{"compound": "scheelite-type CaMoO4", "space_group": "I41/a", "system": "Ca–Mo exchange defect, charge: 0", "method": "r2SCAN", "remark": "ends as another defect, in which an exchanged atom lies far from the site that it was given", "defect formation energy E_form of a closely spaced antisite pair [eV]": 5.68}
{"compound": "CuGaTeSe", "space_group": "Cc", "system": "Cu and Ga on each other's sites, charge: 0", "method": "r²SCAN+rVV10", "defect formation energy E_form of a closely spaced antisite pair [eV]": 0.88}
{"compound": "ZnMoTeO6", "space_group": "P21212", "system": "Te–Zn exchange defect, charge: 0", "method": "r²SCAN+rVV10", "defect formation energy E_form of a closely spaced antisite pair [eV]": 2.10}
{"compound": "perovskite-type ScRh3B", "system": "Rh–Sc exchange defect, charge: 0", "method": "r2SCAN", "defect formation energy E_form of a closely spaced antisite pair [eV]": 5.45}